Task: estimate the r2SCAN+rVV10 result for rhombohedral NaTaBr6 in R-3.
Answer: mean Bader atomic volume of sodium 9.7 Å3, mean Bader atomic volume of tantalum 12.1 Å3 and mean Bader atomic volume of bromine 36.1 Å3

Task: estimate the r2SCAN result for Zr5Al3C in P63/mcm.
Answer: ρ × λ (worst axis) 41.8 ×10⁻¹⁶ Ω m²

Q: What does r2SCAN give for orthorhombic Y4Pt3Zn in Pmm2?
A: The bulk modulus B is 96 GPa.

Q: What does r2SCAN + spin-orbit coupling give for n-type conduction in orthorhombic RuAl2 in Fddd (remark: The undoped crystal's own electrons and holes change the coefficient by 10 μV/K or more up to 10¹⁹ per cm³ at 300 K, up to 10²⁰ at 600 K and up to 10²⁰ at 900 K, and the second set's often at heavier doping and lower temperature too. Those values, of which some even have their sign reversed, hang on the gap, and on giving electrons and holes the same relaxation time. HSE06 gives these bands a gap of 0.58 eV)?
A: The thermoelectric power at 600 K and a carrier density of 1e+18 cm⁻³ is 102 μV K⁻¹, the thermoelectric power at 600 K and a carrier density of 1e+19 cm⁻³ is 16 μV K⁻¹, the thermoelectric power at 600 K and a carrier density of 1e+20 cm⁻³ is -282 μV K⁻¹ and the thermoelectric power at 600 K and a carrier density of 1e+21 cm⁻³ is -155 μV K⁻¹.

Q: What does r2SCAN give for orthorhombic LaBi2TaO7 in Imma?
A: The elastic stiffness C11 is 180 GPa, the elastic stiffness C12 is 97.9 GPa, the elastic stiffness C13 is 84.3 GPa, the elastic stiffness C22 is 348 GPa, the elastic stiffness C23 is 128 GPa and the elastic stiffness C33 is 229 GPa.

Q: What does r2SCAN+rVV10 give for CaSn4Se5 in Immm?
A: The mean Bader atomic volume of calcium is 14.2 Å3, the mean Bader atomic volume of tin is 23.6 Å3 and the mean Bader atomic volume of selenium is 32.0 Å3.

Q: What does r2SCAN + spin-orbit coupling give for n-type conduction in tetragonal cuprous aluminum tetrabromide in P-42c?
A: The thermoelectric power at 900 K and a carrier density of 1e+18 cm⁻³ is -496 μV K⁻¹, the thermoelectric power at 900 K and a carrier density of 1e+19 cm⁻³ is -301 μV K⁻¹ and the thermoelectric power at 900 K and a carrier density of 1e+20 cm⁻³ is -128 μV K⁻¹.

Q: What does r2SCAN give for the hexagonal Fe3InSn2(0001) surface in P6/mmm?
A: The E_vac − EF is 4.79 eV.

Task: estimate the r2SCAN result for orthorhombic Lu3BC3 in Cmcm.
Answer: unscreened plasma frequency 2.08 eV, rms electron group velocity at EF 4.64 ×10⁵ m/s, ρλ 54.3 ×10⁻¹⁶ Ω m², lowest free-carrier plasma energy 2.04 eV, maximum Drude plasma frequency 2.12 eV and electrical resistivity times electron mean free path (ρ·λ) for transport along the best axis 53.1 ×10⁻¹⁶ Ω m²

Task: estimate the r2SCAN+rVV10 result for trigonal CaMnTe2 in P-3m1.
Answer: basal-plane hole effective mass 0.54 m_0 and effective mass of holes in the c direction 1.1 m_0

Q: What does HSE06 give for monoclinic YbP2N4 in Cc?
A: The calculated band gap Eg is 2.93 eV.

Task: estimate the optPBE-vdW result for a neutral He interstitial in Sc3Cu2Zn3 in P-62m (24-atom cell, from the pure elements) (remark: doubtful: it includes the strain energy of another functional's geometry).
Answer: E_f 1.57 eV

Task: estimate the DD-RSH-CAM result for tungsten on the tantalum site in orthorhombic lithium metatantalate in Pnma.
Answer: E(0/+1) - E_VBM 3.73 eV, E_CBM - E(0/+1) 1.70 eV, E(-1/0) - E_VBM 4.63 eV and E_CBM - E(-1/0) 0.80 eV

Q: What does r2SCAN give for tetragonal Mn2VAl in P4/mmm?
A: The lightness in the CIE L*a*b* color space is 76, the CIELAB red-green coordinate a* is 1, the b* value is -2 and the CIELAB chroma C* is 2.

Task: estimate the PBEsol result for monoclinic ordered Mg0.5Zn0.5SnTe2 in P2/m.
Answer: GH 22.78 GPa, E_Hill 59.52 GPa, ν_VRH 0.307, polycrystalline longitudinal sound velocity 3.600 km s⁻¹, S-wave velocity of the polycrystalline material 1.901 km s⁻¹ and Debye temperature (elastic) 209.4 K

Task: estimate the PET-OMat-S+D3(BJ) (machine-learned potential) result for monoclinic ScInS3 in P2_1/m (uniaxial [010] strain of +1.5%).
Answer: lowest zone-center optical phonon frequency (negative if imaginary) 29.79 cm^-1